Simulation summary

Formula; Symmetry; System; Method; Result
tetragonal yttrium pyrogermanate; -; -; r2SCAN meta-GGA; "Pugh ratio (K/G) 2.42; longitudinal elastic wave velocity (vl) 6.75 km s⁻¹; transverse wave speed cT 3.48 km s⁻¹; mean acoustic wave velocity 3.90 km s⁻¹; θD 493 K; κL,min 1.4 W/(m·K)"
(001) Sc₂NO surface; C2/c, #15; 11.1 Å thick layer; WC; workfunction 1.29 eV
BaSnF₆(10-10) deposited on SiO₂(001) [P4₁2₁2]; -; -; r2SCAN+rVV10 with HSE06 band edges; "VBM of BaSnF₆ relative to SiO₂ -1.65 eV; CBM of BaSnF₆ relative to SiO₂ -1.45 eV"
nowackiite (Zn₃Cu₆As₄S₁₂); -; (10-11)-oriented surface, Zn termination above As (out of AsS), S (out of ZnS) and AsS; r2SCAN meta-GGA; workfunction 4.69 eV